r2SCAN+rVV10 gives cesium tetrabromomercurate (Cs2HgBr4) (P2_1/c) (remark: has imaginary modes; without LO-TO splitting) a highest Γ-point phonon frequency of 174 cm⁻¹. PET-OMAD-S+D3(BJ) (machine-learned potential) gives H3F2 (P1) (under an applied pressure of 3 GPa) (remark: without LO-TO splitting) a highest Γ-point phonon frequency of 4167 cm⁻¹. DFT-PBEsol gives GaCu3Ca2 (R-3m) (remark: without LO-TO splitting) a highest Γ-point phonon frequency of 219 cm⁻¹. DFT-PBEsol gives PbHgNaSb (F-43m) (remark: without LO-TO splitting) a highest Γ-point phonon frequency of 135 cm⁻¹.